formula; space group; method; result
CsPdTe; C2/m; r2SCAN+rVV10; "mean on-site force constant Φii of Cs 24 N/m; mean on-site force constant Φii of Pd 116 N/m; mean on-site force constant Φii of Te 97 N/m"
RbBi2Br7; P-1; r2SCAN+rVV10; "mean on-site force constant Φii of Rb 10 N/m; mean on-site force constant Φii of Bi 122 N/m; mean on-site force constant Φii of Br 50 N/m"
A-site-ordered perovskite PrCu3Fe4O12; -; r2SCAN+U; "mean on-site force constant Φii of Pr 184 N/m; mean on-site force constant Φii of Cu 355 N/m; mean on-site force constant Φii of Fe 228 N/m; mean on-site force constant Φii of O 201 N/m"
La3VO6; Cmc2_1; r2SCAN+U; "mean on-site force constant Φii of La 192 N/m; mean on-site force constant Φii of V 323 N/m; mean on-site force constant Φii of O 134 N/m"
lutetium niobate; P2/c; DFT (r2SCAN); "mean on-site force constant Φii of Lu 210 N/m; mean on-site force constant Φii of Nb 560 N/m; mean on-site force constant Φii of O 225 N/m"
CsGa3(SeO3)2F6; P6_3mc; DFT (r2SCAN); "mean on-site force constant Φii of Cs 25 N/m; mean on-site force constant Φii of Ga 324 N/m; mean on-site force constant Φii of Se 580 N/m; mean on-site force constant Φii of O 260 N/m; mean on-site force constant Φii of F 129 N/m"
RbBi(SCN)4; P2_12_12; DFT (r2SCAN); "mean on-site force constant Φii of Rb 17 N/m; mean on-site force constant Φii of Bi 125 N/m; mean on-site force constant Φii of C 736 N/m; mean on-site force constant Φii of N 558 N/m; mean on-site force constant Φii of S 232 N/m"
SrNi(CN)4·5H2O; C2/m; r2SCAN+rVV10; "mean on-site force constant Φii of Sr 118 N/m; mean on-site force constant Φii of Ni 415 N/m; mean on-site force constant Φii of C 729 N/m; mean on-site force constant Φii of O 569 N/m; mean on-site force constant Φii of N 633 N/m; mean on-site force constant Φii of H 275 N/m"
rubidium rhodizonate; C2/m; DFT (r2SCAN); "mean on-site force constant Φii of Rb 32 N/m; mean on-site force constant Φii of C 761 N/m; mean on-site force constant Φii of O 419 N/m"
Y2GaSbO7; Imma; DFT (r2SCAN); "mean on-site force constant Φii of Y 206 N/m; mean on-site force constant Φii of Ga 245 N/m; mean on-site force constant Φii of Sb 632 N/m; mean on-site force constant Φii of O 219 N/m"
Ca2VO3(AsO4); Cm; DFT (r2SCAN); "mean on-site force constant Φii of Ca 131 N/m; mean on-site force constant Φii of V 804 N/m; mean on-site force constant Φii of As 787 N/m; mean on-site force constant Φii of O 258 N/m"
AgSbO3; C2/m; DFT (r2SCAN); "mean on-site force constant Φii of Ag 61 N/m; mean on-site force constant Φii of Sb 559 N/m; mean on-site force constant Φii of O 224 N/m"
Mg2OSe; Pmmn; DFT (r2SCAN); "mean on-site force constant Φii of Mg 124 N/m; mean on-site force constant Φii of O 184 N/m; mean on-site force constant Φii of Se 102 N/m"
CuBSe2; C2/m; DFT (r2SCAN); "mean on-site force constant Φii of Cu 93 N/m; mean on-site force constant Φii of B 258 N/m; mean on-site force constant Φii of Se 142 N/m"
ZrP2Se6; R3; r2SCAN+rVV10; "mean on-site force constant Φii of Zr 180 N/m; mean on-site force constant Φii of P 295 N/m; mean on-site force constant Φii of Se 123 N/m"
Gd2Si2O7; P21/c; DFT (r2SCAN); "mean on-site force constant Φii of Gd 201 N/m; mean on-site force constant Φii of Si 747 N/m; mean on-site force constant Φii of O 295 N/m"
Ba3Sc2F12; P4/mbm; DFT (r2SCAN); "mean on-site force constant Φii of Ba 103 N/m; mean on-site force constant Φii of Sc 298 N/m; mean on-site force constant Φii of F 95 N/m"
Zn4B6O12S; I-43m; DFT (r2SCAN); "mean on-site force constant Φii of Zn 189 N/m; mean on-site force constant Φii of B 486 N/m; mean on-site force constant Φii of O 402 N/m; mean on-site force constant Φii of S 192 N/m"
Ag4MnSb2S6; P2_1/c; DFT (r2SCAN); "mean on-site force constant Φii of Ag 53 N/m; mean on-site force constant Φii of Mn 60 N/m; mean on-site force constant Φii of Sb 150 N/m; mean on-site force constant Φii of S 110 N/m"
MnCrSnO6; P4_2nm; r2SCAN+U; "mean on-site force constant Φii of Mn 402 N/m; mean on-site force constant Φii of Cr 374 N/m; mean on-site force constant Φii of Sn 413 N/m; mean on-site force constant Φii of O 240 N/m"
ordered AlSb0.5As0.5; I-42d; r2SCAN+rVV10; "mean on-site force constant Φii of Al 146 N/m; mean on-site force constant Φii of Sb 157 N/m; mean on-site force constant Φii of As 167 N/m"
sodium metasilicate; Cmc2_1; DFT (r2SCAN); "mean on-site force constant Φii of Na 65 N/m; mean on-site force constant Φii of Si 743 N/m; mean on-site force constant Φii of O 301 N/m"
YMnGeO5; P-1; r2SCAN+U; "mean on-site force constant Φii of Y 198 N/m; mean on-site force constant Φii of Mn 320 N/m; mean on-site force constant Φii of Ge 586 N/m; mean on-site force constant Φii of O 236 N/m"
tin(IV) selenide; I-42d; r2SCAN+rVV10; "mean on-site force constant Φii of Sn 196 N/m; mean on-site force constant Φii of Se 110 N/m"
ordered Sn0.75Ge0.25; P-4m2; DFT (r2SCAN); "mean on-site force constant Φii of Sn 137 N/m; mean on-site force constant Φii of Ge 131 N/m"
ordered MgTe0.5Se0.5; P3m1; r2SCAN+rVV10; "mean on-site force constant Φii of Mg 87 N/m; mean on-site force constant Φii of Te 105 N/m; mean on-site force constant Φii of Se 98 N/m"
Ca4P2Te; I-42d; r2SCAN+rVV10; "mean on-site force constant Φii of Ca 76 N/m; mean on-site force constant Φii of P 86 N/m; mean on-site force constant Φii of Te 95 N/m"
β-MoB2; R-3m; DFT (r2SCAN); "mean on-site force constant Φii of Mo 332 N/m; mean on-site force constant Φii of B 263 N/m"
BaZn3Sn4O12; Im-3; DFT (r2SCAN); "mean on-site force constant Φii of Ba 183 N/m; mean on-site force constant Φii of Zn 133 N/m; mean on-site force constant Φii of Sn 398 N/m; mean on-site force constant Φii of O 196 N/m"
Sr3TaAs3O; Pnma; r2SCAN+rVV10; "mean on-site force constant Φii of Sr 80 N/m; mean on-site force constant Φii of Ta 423 N/m; mean on-site force constant Φii of As 125 N/m; mean on-site force constant Φii of O 201 N/m"
Ba10TiRu4O20; Fmm2; DFT (r2SCAN); "mean on-site force constant Φii of Ba 109 N/m; mean on-site force constant Φii of Ti 282 N/m; mean on-site force constant Φii of Ru 391 N/m; mean on-site force constant Φii of O 124 N/m"
Y2OS2; P2_1/c; DFT (r2SCAN); "mean on-site force constant Φii of Y 168 N/m; mean on-site force constant Φii of O 165 N/m; mean on-site force constant Φii of S 110 N/m"